DFT results

At the r2SCAN+U level, TiTaO4 (I41md) shows a computed smallest direct band-gap energy Eg,dir of 1.27 eV.
According to MACE-MPA-0+D3(BJ) (machine-learned potential), Kr (Fm-3m) has an incompressibility of 2 GPa. In the lab, Kr (fcc, Fm-3m) shows a bulk modulus of 3.5 GPa (low temperature).
At the r2SCAN level, GaZr2NbO8 (I-42m) shows an incompressibility of 222 GPa.
At the r2SCAN + SOC level, K3La2YO6 (C2/m) shows a hole-band spin splitting of 0.00 meV, a coefficient α of the SOC-induced valence-band spin splitting of 0.00 eV Å, a spin splitting ΔCB of 0.00 meV and a spin-splitting strength α in the conduction band of 0.00 eV Å.
At the r2SCAN+D3(BJ) level, InZn3GaSe6 (R3m) shows a volumetric mass density of 5.470 g/cm3, a mean nearest-neighbour distance of 2.454 angstrom, a lattice parameter along the a axis of 3.972 angstrom, a c-axis length of 56.95 angstrom and an average In-site bond length (6 nearest neighbors) of 2.734 angstrom.
At the r2SCAN level, Hf4AuC2 (Cmcm) shows a Drude plasma energy ħΩ_p of 3.31 eV, a √⟨v_F²⟩ of 4.25 ×10⁵ m/s, a resistivity–mean free path product (ρλ) of 20.4 ×10⁻¹⁶ Ω m², a smallest principal plasma frequency of 2.29 eV, a max. plasma freq. of 4.56 eV and a best-axis ρλ of 11.3 ×10⁻¹⁶ Ω m².
At the r2SCAN+rVV10 level, RuTa2O7 (P1) shows a volumetric mass density of 8.31 g/cm3, a signed distance to the hull of all other phases (positive above) of 81 meV/atom and a cohesive energy Ec of 6.81 eV per atom.
At the r2SCAN level, MgF2 (Imma) shows a mean Mg Bader volume of 4.9 Å3 and a mean F Bader volume of 18.4 Å3.